Task: estimate the r2SCAN+U result for NaEuCu2F8 (#97).
Answer: average QTAIM charge of Na 0.91 e, average QTAIM charge of Eu 2.33 e, average QTAIM charge of Cu 1.43 e and average QTAIM charge of F -0.76 e

Q: What does r2SCAN give for PrPd2Ge (#62)?
A: The average QTAIM charge of Pr is 1.59 e, the average QTAIM charge of Pd is -0.70 e and the average QTAIM charge of Ge is -0.19 e.

Q: What does r2SCAN+rVV10 give for PbLa2Br8 (#12)?
A: The average QTAIM charge of Pb is 1.20 e, the average QTAIM charge of La is 2.02 e and the average QTAIM charge of Br is -0.65 e.

Q: What does r2SCAN+rVV10 give for FrCu2ICl2 (#11)?
A: The average QTAIM charge of Fr is 0.87 e, the average QTAIM charge of Cu is 0.47 e, the average QTAIM charge of I is -0.38 e and the average QTAIM charge of Cl is -0.72 e.

Task: estimate the r2SCAN+rVV10 result for Td-NbIrTe4.
Answer: average QTAIM charge of Ir -0.53 e, average QTAIM charge of Nb 1.32 e and average QTAIM charge of Te -0.20 e

Q: What does r2SCAN give for Sr5Sn4 (#12)?
A: The average QTAIM charge of Sr is 1.31 e and the average QTAIM charge of Sn is -1.63 e.

Q: What does r2SCAN+rVV10 give for MoSe4Br (#2)?
A: The average QTAIM charge of Mo is 1.20 e, the average QTAIM charge of Se is -0.18 e and the average QTAIM charge of Br is -0.48 e.

Q: What does r2SCAN give for Hf2CrPt9 (P4/mmm)?
A: The average QTAIM charge of Hf is 2.00 e, the average QTAIM charge of Cr is 1.14 e and the average QTAIM charge of Pt is -0.57 e.

Q: What does r2SCAN give for FeCo2ZnC (#12)?
A: The average QTAIM charge of Fe is 0.53 e, the average QTAIM charge of Co is 0.32 e, the average QTAIM charge of Zn is 0.17 e and the average QTAIM charge of C is -1.34 e.

Task: estimate the r2SCAN result for Ti3FePt12 (#123).
Answer: average QTAIM charge of Ti 1.70 e, average QTAIM charge of Fe 1.03 e and average QTAIM charge of Pt -0.51 e

Q: What does r2SCAN+rVV10 give for AgAlCl5 (#15)?
A: The average QTAIM charge of Ag is 0.86 e, the average QTAIM charge of Al is 2.46 e and the average QTAIM charge of Cl is -0.66 e.

Task: estimate the r2SCAN+rVV10 result for Fr2CuScCl6 (#225).
Answer: average QTAIM charge of Fr 0.88 e, average QTAIM charge of Cu 0.74 e, average QTAIM charge of Sc 1.99 e and average QTAIM charge of Cl -0.75 e

Task: estimate the r2SCAN+rVV10 result for SnON (#12).
Answer: average QTAIM charge of Sn 1.36 e, average QTAIM charge of O -1.33 e and average QTAIM charge of N -0.03 e

Q: What does r2SCAN give for orthorhombic La2Ti2O7 (#36)?
A: The average QTAIM charge of La is 2.20 e, the average QTAIM charge of Ti is 2.30 e and the average QTAIM charge of O is -1.29 e.

Task: estimate the r2SCAN+rVV10 result for AgGa2AsSe2 (#119).
Answer: average QTAIM charge of Ag 0.33 e, average QTAIM charge of Ga 0.93 e, average QTAIM charge of As -0.74 e and average QTAIM charge of Se -0.72 e

Task: estimate the r2SCAN result for LiAg2US4 (#10).
Answer: average QTAIM charge of Li 0.90 e, average QTAIM charge of Ag 0.51 e, average QTAIM charge of U 2.14 e and average QTAIM charge of S -1.02 e

Task: estimate the r2SCAN result for Sc4Ir3Ag (#123).
Answer: average QTAIM charge of Sc 1.61 e, average QTAIM charge of Ir -1.78 e and average QTAIM charge of Ag -1.12 e

Q: What does r2SCAN+rVV10 give for AgSn2GeTe4 (#10)?
A: The average QTAIM charge of Ag is 0.20 e, the average QTAIM charge of Sn is 0.70 e, the average QTAIM charge of Ge is 0.42 e and the average QTAIM charge of Te is -0.51 e.

Task: estimate the r2SCAN+rVV10 result for La3NSe3 (#12).
Answer: average QTAIM charge of La 1.86 e, average QTAIM charge of N -1.69 e and average QTAIM charge of Se -1.30 e

Task: estimate the r2SCAN result for Lu2Nb2O7 (#227).
Answer: average QTAIM charge of Lu 2.25 e, average QTAIM charge of Nb 2.51 e and average QTAIM charge of O -1.36 e

Q: What does r2SCAN give for TiPd12Au3 (P4/mmm)?
A: The average QTAIM charge of Ti is 1.62 e, the average QTAIM charge of Pd is -0.09 e and the average QTAIM charge of Au is -0.17 e.

Task: estimate the r2SCAN+U result for FeInF6 (#148).
Answer: average QTAIM charge of Fe 2.19 e, average QTAIM charge of In 2.25 e and average QTAIM charge of F -0.74 e

Q: What does r2SCAN give for ThCoSiC (#129)?
A: The average QTAIM charge of Th is 2.09 e, the average QTAIM charge of Co is -0.64 e, the average QTAIM charge of Si is 0.82 e and the average QTAIM charge of C is -2.28 e.

Q: What does r2SCAN+rVV10 give for CsCu2Cl3 (#63)?
A: The average QTAIM charge of Cs is 0.87 e, the average QTAIM charge of Cu is 0.59 e and the average QTAIM charge of Cl is -0.68 e.

Task: estimate the r2SCAN result for Rh4Zn3Sn (R-3m).
Answer: average QTAIM charge of Rh -0.57 e, average QTAIM charge of Zn 0.48 e and average QTAIM charge of Sn 0.83 e

Task: estimate the r2SCAN+rVV10 result for La4RhSe2S (#10).
Answer: average QTAIM charge of La 1.55 e, average QTAIM charge of Rh -1.86 e, average QTAIM charge of Se -1.42 e and average QTAIM charge of S -1.52 e

Task: estimate the r2SCAN result for Pb2(BO3)F (#176).
Answer: average QTAIM charge of Pb 1.44 e, average QTAIM charge of B 2.41 e, average QTAIM charge of O -1.48 e and average QTAIM charge of F -0.83 e

Task: estimate the r2SCAN result for ScPdAuAl (#216).
Answer: average QTAIM charge of Sc 1.65 e, average QTAIM charge of Pd -1.24 e, average QTAIM charge of Au -1.75 e and average QTAIM charge of Al 1.33 e

Task: estimate the r2SCAN result for Co3Te2Se2 (#12).
Answer: average QTAIM charge of Co 0.41 e, average QTAIM charge of Te -0.16 e and average QTAIM charge of Se -0.45 e

Q: What does r2SCAN give for Ti2NiAl3 (P63/mmc)?
A: The average QTAIM charge of Ti is 1.07 e, the average QTAIM charge of Ni is -3.01 e and the average QTAIM charge of Al is 0.29 e.

Q: What does r2SCAN+rVV10 give for MgGaAlTe2Se2 (P1)?
A: The average QTAIM charge of Mg is 1.62 e, the average QTAIM charge of Ga is 0.90 e, the average QTAIM charge of Al is 2.11 e, the average QTAIM charge of Te is -1.06 e and the average QTAIM charge of Se is -1.25 e.

Q: What does r2SCAN give for Y2Cu5Zn5 (#47)?
A: The average QTAIM charge of Y is 1.69 e, the average QTAIM charge of Cu is -0.46 e and the average QTAIM charge of Zn is -0.21 e.